DFT results

Q: What does r²SCAN + SOC give for BaCuSe2O6 [Pmn2_1]?
A: The spin magnetization is 0.07 T.

Q: What does r²SCAN + SOC give for NaSrCrO4 (sodium strontium chromium oxide) [P2_1/m]?
A: The spin magnetization is 0.11 T.

Q: What does r²SCAN + SOC give for WFe14Ge (tungsten iron germanide) [Cmmm]?
A: The spin magnetization is 2.10 T.

Task: estimate the r²SCAN + SOC result for V3Ru4Ge (vanadium ruthenium germanide) [R-3m].
Answer: spin magnetization 0.21 T

Q: What does r²SCAN + SOC give for Cu3Ni3S8 [R-3m]?
A: The spin magnetization is 0.08 T.

Task: estimate the r²SCAN + SOC result for Co2TiSn intermetallic [P6_3/mmc].
Answer: spin magnetization 0.40 T
Experiment gives Co2TiSn (Fm-3m) a saturation moment per atom of 0.482 μB (at 4.2 or 5 K).

Q: What does r²SCAN + SOC give for TaCo3Ga2 [P-3m1]?
A: The spin magnetization is 0.32 T.

Q: What does r²SCAN + SOC give for NiRh4CuGa2 intermetallic [P4/mmm]?
A: The spin magnetization is 0.27 T.

Task: estimate the r²SCAN + SOC result for NiPdPt4 intermetallic [P4/mmm].
Answer: spin magnetization 0.36 T

Task: estimate the r²SCAN + SOC result for Li5CrBr8 [Cmmm].
Answer: spin magnetization 0.11 T

Q: What does r²SCAN + SOC give for VMnRuGa intermetallic [P4mm]?
A: The spin magnetization is 0.44 T.

Task: estimate the r²SCAN + SOC result for Sc6Co5Zn intermetallic [Immm].
Answer: spin magnetization 0.15 T